First-principles data

Calculations on InTeSe (P21/c, #14) with r2SCAN+rVV10 yield an electron affinity of an isolated layer of 3.86 eV, a layer thickness between outermost atomic planes of 5.74 angstrom, an interlayer d-spacing of the bulk of 7.78 angstrom and a shortest interlayer contact of 3.91 angstrom.
With r2SCAN+U+rVV10, we obtain for Mn4SiO4(TeO3)Cl2 (P21/m, #11) an electron affinity of an isolated layer of 3.97 eV, a layer thickness between outermost atomic planes of 12.80 angstrom, an interlayer d-spacing of the bulk of 12.53 angstrom and a shortest interlayer contact of 2.99 angstrom.